Computed values

Zn3Co (space group P63/mmc, #194)
functional: r2SCAN meta-GGA
real dielectric function ε_1(633 nm): -7.6
imaginary dielectric function ε_2(633 nm): 22

Ga2TeS2 (space group I41md, #109), Ga vacancy defect
functional: r2SCAN+rVV10 with HSE06 band edges
zero-phonon line for hole capture in charge state -2: 1.98 eV
reorganization energy for hole capture by the q = -2 defect: 1.01 eV
average phonon energy ⟨ħω⟩ for hole trapping at a defect of charge -2: 11 meV
lower limit on the Huang–Rhys factor for hole capture by a center of charge -2: 95.1
classical barrier for nonradiative hole capture in charge state -2: 0.23 eV
peak emission energy E_em for hole capture at charge -2 (if radiative): 0.97 eV

molybdenum dioxydifluoride (space group Pmc21, #26)
functional: r2SCAN + spin-orbit coupling
VB spin splitting: 0.00 meV
conduction-band spin splitting: 54 meV
linear spin-splitting coefficient of the conduction band: 0.24 eV Å

Bi2Pb2RbCs (space group Imm2, #44)
functional: r2SCAN+rVV10
average electron effective mass: 0.21 m_e

Cu4I2BrCl (space group I-42m, #121)
functional: r2SCAN + spin-orbit coupling
r²SCAN energy gap with spin-orbit interaction: 1.11 eV

IrSe2F (space group C2/m, #12), 300 K
functional: r2SCAN meta-GGA
lattice thermal conductivity: 15 W/mK
k_L (no isotope scattering): 16 W/mK
lattice thermal conductivity of a polycrystal with 100 nm grains: 8.1 W/mK
thermal diffusivity of the lattice: 7.5 mm²/s
heat capacity at constant volume (C_v): 2.01 MJ/(m³ K)
specific-heat-weighted anharmonic phonon linewidth in percent of frequency: 0.73

C9H12BIO5 (space group P-1, #2)
functional: r2SCAN + spin-orbit coupling
VB spin splitting: 0.00 meV
spin-splitting parameter α of the valence band: 0.00 eV Å
conduction-band spin splitting: 0.00 meV
linear spin-splitting coefficient of the conduction band: 0.00 eV Å

BaCa2MoN4 (space group Pbca)
functional: r2SCAN meta-GGA
r²SCAN energy gap without spin-orbit interaction: 2.73 eV

CuInSTe (space group I212121)
functional: DFT-LDA
V/N: 24.3 Å^3/atom

Mg15Cd (space group P-6m2)
functional: r2SCAN meta-GGA
theoretical bandgap: 0.00 eV

cubic LaPd3(100)/hexagonal manganese telluride (10-10) stack
functional: r2SCAN+rVV10
smallest cross-interface atomic separation: 2.61 Å
interface dipole potential step ΔV: -0.29 eV

In2Cu2Se3S (space group C2, #5), F at the S position, growth conditions giving the lowest defect formation energy
functional: r2SCAN with HSE06 band edges
midgap formation energy: 1.00 eV

TiS2I2 (space group C2/m), sheet, 1 layer
functional: DFT-LDA
surface EA: 5.25 eV

monoclinic arsenic telluride (100)/orthorhombic tantalum(V) nitride (001) stack, coincidence cell 2
functional: r2SCAN+rVV10 with HSE06 band edges
VBM of the film relative to the substrate: 0.110 eV
CBM of the film relative to the substrate: -1.46 eV

AlNi2Ti2Sb (space group I-42d, #122)
functional: r2SCAN meta-GGA
EFG tensor eigenvalue V_zz for Ti: -1.73 ×10²¹ V/m²
asymmetry parameter of the electric field gradient at Ti: 0.94
Ti quadrupolar coupling magnitude: 10.3 MHz
highest zero-field quadrupole resonance frequency of the Ti nuclei: 2.00 MHz
EFG tensor eigenvalue V_zz for Ni: 3.48 ×10²¹ V/m²
asymmetry parameter of the electric field gradient at Ni: 0.91

NiIrCaSi2 (space group I-4m2, #119)
functional: PET-OMat-S (machine-learned potential)
G_H: 64.82 GPa
aggregate Young's modulus Y (VRH): 164.5 GPa
second-order elastic constant C11: 190.6 GPa
second-order elastic constant C12: 63.96 GPa
second-order elastic constant C13: 89.62 GPa
second-order elastic constant C33: 205.0 GPa